DFT (r2SCAN) gives tetragonal Ag2 Ba1 O4 [I4_1/a, #88] a cell volume V of 422.8 Å³ and a number of formula units Z of 4.
PET-MAD-S 1.6+D3(BJ) (machine-learned potential) gives monoclinic As1 Bi1 Sb2 Se1 Te5 [Cm, #8] a cell volume V of 626.6 Å³ and a number of atoms in the cell of 20.
hybrid DFT (HSE06) predicts that cubic Fe7 Rh1 [Fm-3m, #225] has a cell volume V of 416.0 Å³, a number of atoms in the cell of 32 and a volume per atom of 13.00 Å³.
DFT (r2SCAN) predicts that CrB-type SrGe has a cell volume V (Z = 4) of 230.4 Å³ and a volume per atom of 28.80 Å³.
DFT (PBE) predicts that orthorhombic Co4 In2 La3 Sn2 [Immm, #71] has a cell volume V (Z = 2) of 495.9 Å³.
vdW-DF2 predicts that trigonal Mo1 N2 Ti1 [P-3m1, #164] has a cell volume V of 42.49 Å³, a number of atoms in the cell of 4 and a volume per atom of 10.62 Å³.
DFT (r2SCAN) gives cubic Bi1 Li1 Pd2 [Fm-3m, #225] a cell volume V of 274.4 Å³, a number of formula units Z of 4 and a volume per atom of 17.15 Å³.
DFT (r2SCAN) gives cubic B1 Ru6 Ti2 [Fm-3m, #225] a cell volume V of 484.6 Å³ and a number of atoms in the cell of 36.
DFT (PBEsol) gives tetragonal Al3 Ni1 Pt2 [P4/mmm, #123] a cell volume V (6 atoms) of 80.88 Å³ and a volume per atom of 13.48 Å³.
DFT (PBEsol) gives orthorhombic S10 Ta3 V1 [Amm2, #38] a cell volume V of 758.5 Å³ and a number of formula units Z of 2.
DFT (r2SCAN) gives hexagonal Ir2 Ru3 V1 [P-62m, #189] a cell volume V of 81.78 Å³ and a number of formula units Z of 1.
DFT (r2SCAN) gives ZrTe2O8 [C2/c] a cell volume V (Z = 4) of 551.8 Å³.
PET-OMat-S (machine-learned potential) predicts that rhombohedral As2 Ca1 Ga2 [R-3m, #166] has a cell volume V (hexagonal axes) of 355.8 Å³ and a number of formula units Z of 3.
DFT (r2SCAN) predicts that tetragonal Ge1 O8 Si1 Ti2 [I-4m2, #119] has a cell volume V of 242.8 Å³ and a number of formula units Z of 2.
DFT (r2SCAN) gives trigonal Mg6 N7 Ti8 [P-31m, #162] a cell volume V (Z = 3) of 832.2 Å³ and a volume per atom of 13.21 Å³.
r²SCAN+rVV10 predicts that monoclinic F1 H5 O2 [P2_1, #4] has a cell volume V (16 atoms) of 129.3 Å³ and a volume per atom of 8.080 Å³.
HSE12 predicts that monoclinic Ca1 S3 Zn2 [C2/m, #12] has a cell volume V of 444.7 Å³, a number of formula units Z of 4 and a volume per atom of 18.53 Å³.
optB88-vdW predicts that BaCa2Zn2CdSn [R3m] has a cell volume V (hexagonal axes) of 598.7 Å³ and a number of atoms in the cell of 21.
DFT-LDA gives orthorhombic As2 In3 P1 [Imm2, #44] a cell volume V of 320.3 Å³ and a number of atoms in the cell of 12.
r²SCAN+U gives monoclinic Ba2 Fe1 O6 Te1 [C2/m, #12] a cell volume V of 573.2 Å³ and a number of formula units Z of 4.
DFT (r2SCAN) predicts that orthorhombic Ni5 Pt1 Ti2 [Cmcm, #63] has a cell volume V (Z = 4) of 386.6 Å³.
MACE-MPA-0 (machine-learned potential) gives orthorhombic N1 Ru2 Zr1 [Cmmm, #65] a cell volume V (8 atoms) of 109.6 Å³ and a volume per atom of 13.70 Å³.
BEEF-vdW gives β-Si3N4 a cell volume V of 147.9 Å³ and a number of formula units Z of 2.
DFT (PBEsol) gives tetragonal Ni2 Ru1 W1 [P4/mmm, #123] a cell volume V (Z = 1) of 49.46 Å³.